First-principles data

compound; space group; functional; result
InF; P4/nmm; r2SCAN+rVV10; total magnetic moment 0.00 μB/formula unit
intermetallic Fe4PdNi7; No. 2; r2SCAN; magnetic moment per formula unit 17.26 μB